Calculated properties

When silver aluminium selenide in P3m1 is calculated with r²SCAN, the mean phonon frequency (Ag) is 58 cm-1, the mean phonon frequency (Al) is 253 cm-1 and the mean phonon frequency (Se) is 149 cm-1.

When TiV3O9 in Cc is calculated with r2SCAN+U, the mean phonon frequency (Ti) is 260 cm-1, the mean phonon frequency (V) is 394 cm-1 and the mean phonon frequency (O) is 402 cm-1.

We ran r²SCAN on Ca$_5$SnS$_6$ in C2/m and found that its mean phonon frequency (Ca) is 181 cm-1, its mean phonon frequency (Sn) is 86 cm-1 and its mean phonon frequency (S) is 202 cm-1.

We ran r2SCAN+rVV10 on Ba(O$_2$)F$_3$ in P$\bar{1}$ and found that its mean phonon frequency (Ba) is 104 cm-1, its mean phonon frequency (O) is 438 cm-1 and its mean phonon frequency (F) is 208 cm-1.

When Al$_2$Si$_2$O$_7$ in C2/c is calculated with r²SCAN, the mean phonon frequency (Al) is 451 cm-1, the mean phonon frequency (Si) is 599 cm-1 and the mean phonon frequency (O) is 547 cm-1.

We ran r²SCAN on AgZnPdF$_6$ in C2/c and found that its mean phonon frequency (Ag) is 93 cm-1, its mean phonon frequency (Zn) is 177 cm-1, its mean phonon frequency (Pd) is 212 cm-1 and its mean phonon frequency (F) is 270 cm-1.

When Ag$_2$BiAlS$_4$ in Pmn2$_1$ is calculated with r²SCAN, the mean phonon frequency (Ag) is 66 cm-1, the mean phonon frequency (Bi) is 73 cm-1, the mean phonon frequency (Al) is 324 cm-1 and the mean phonon frequency (S) is 234 cm-1.

When Mg$_2$HgZnS$_4$ in I$\bar{4}$2m is calculated with r²SCAN, the mean phonon frequency (Mg) is 260 cm-1, the mean phonon frequency (Hg) is 58 cm-1, the mean phonon frequency (Zn) is 145 cm-1 and the mean phonon frequency (S) is 247 cm-1.